DFT results

| Compound | Space group | Method | Result |
|---|---|---|---|
| monoclinic AlBiMnSc₂ | P2₁ | r2SCAN+rVV10 | unit-cell volume (Z = 16) 1727 Å³; volume per atom 21.59 Å³ |
| trigonal C₁₂Ge₂HfTh | P3m1 | GGA-PBEsol | unit-cell volume 327.8 Å³; number of formula units Z 1; volume per atom 20.49 Å³ |
| monoclinic CoCsI₈Y₅ | P2/m | r²SCAN | unit-cell volume (15 atoms) 558.3 Å³; volume per atom 37.22 Å³ |
| orthorhombic NbO₄P | Cmmm | MACE-MPA-0+D3(BJ) (machine-learned potential) | unit-cell volume (Z = 2) 120.6 Å³ |
| tetragonal Hf₂LaO₈Ta | I4̄ | r²SCAN | unit-cell volume 294.5 Å³; number of formula units Z 2 |
| CaCu5-type LaCu5 | P6/mmm | GGA-PBEsol | unit-cell volume 91.20 Å³; number of formula units Z 1; volume per atom 15.20 Å³ |
| orthorhombic antimony trisulfide (Sb₂S₃) | Pmn2₁ | r2SCAN+D3(BJ) | unit-cell volume 294.4 Å³; number of atoms in the cell 10 |
| tetragonal AlCuNi₂ | P4/mmm | SevenNet-l3i5 (machine-learned potential) | unit-cell volume 45.90 Å³; number of formula units Z 1 |
| orthorhombic BaGeNa | Cmcm | DFT-LDA | unit-cell volume (Z = 4) 385.9 Å³ |
| LiBa6CaLa6NiW6O36 | P1 | r2SCAN+U+rVV10 | unit-cell volume (Z = 1) 771.8 Å³ |
| trigonal CMo₂N₂Nb | P3m1 | GGA-PBEsol | unit-cell volume 61.62 Å³; number of atoms in the cell 6 |
| rhombohedral AuNiPt₂Sc₄ | R3̄m | GGA-PBEsol | unit-cell volume (hexagonal axes) 414.5 Å³; number of atoms in the cell 24; volume per atom 17.27 Å³ |
| trigonal Al₄As₄CaS | P3m1 | r²SCAN | unit-cell volume (Z = 8) 1835 Å³ |
| TaRu7 | P-6m2 | r²SCAN | unit-cell volume (8 atoms) 112.1 Å³; volume per atom 14.01 Å³ |
| HfGeS3 | P21/m | r2SCAN+rVV10 | unit-cell volume 223.1 Å³; number of formula units Z 2; volume per atom 22.31 Å³ |
| Mo3NP | Cmcm | MACE-MPA-0 (machine-learned potential) | unit-cell volume (20 atoms) 249.4 Å³ |